Computed values

At the r2SCAN+SOC level, Sn3As2Te2S4 (space group R-3m, #166) (remark: The undoped crystal's own electrons and holes change the coefficient by 10 μV/K or more up to 10¹⁸ per cm³ at 300 K, up to 10¹⁹ at 600 K and up to 10²⁰ at 900 K, and the second set's often at heavier doping and lower temperature too. Those values hang on the gap, and on giving electrons and holes the same relaxation time. r2SCAN usually makes a gap too narrow. HSE06 gives these bands a gap of 0.18 eV) shows a Seebeck coefficient at zero doping and 300 K with 1/τ(E) ∝ DOS(E) of -129 μV/K, a Seebeck coefficient at zero doping and 600 K with 1/τ(E) ∝ DOS(E) of -58 μV/K and a Seebeck coefficient at zero doping and 900 K with 1/τ(E) ∝ DOS(E) of -41 μV/K.